Simulation summary

With EAM (force field), we obtain for Ag4Cu3 [C2/m] a unit cell volume (Z = 2) of 207.6 Å³ and a volume per atom of 14.83 Å³.

With GFN1-xTB (tight binding), we obtain for Mo₃WSSe₇ [Pm, monoclinic] (remark: doubtful: it relaxed to a cell whose proportions differ from the given one's by over 8%) a unit cell volume (12 atoms) of 233.1 Å³ and a volume per atom of 19.43 Å³.